RhPdSb (space group P4/nmm) / r2SCAN meta-GGA / ε″ (interband, 0.5 eV) 15 / ε″ (interband, 0.75 eV) 16 / ε″ (interband, 1 eV) 21 / ε″ (interband, 1.25 eV) 32 / ε″ (interband, 1.5 eV) 55 / ε″ (interband, 2 eV) 25
Ti$_3$N$_2$ (space group No. 167) / r2SCAN meta-GGA / position of the reflectivity dip 460 nm / reflectance at the local minimum of the reflection spectrum 43 %
K2Cu2ThSe4 (space group C2/m) / r2SCAN+rVV10 shifted to the HSE06 gap / refractive index along c* at a wavelength of 589 nm 2.56 / RI at 589 nm (along b) 2.74 / index of refraction for a-polarized light (589 nm) 2.88
Ti4IrS8 (space group C2/m) / r2SCAN meta-GGA / titanium 3d density of states at the Fermi energy per eV per titanium atom 1.00 / iridium 5d density of states at the Fermi energy per eV per iridium atom 0.83 / sulfur 3p density of states at the Fermi energy per eV per sulfur atom 0.12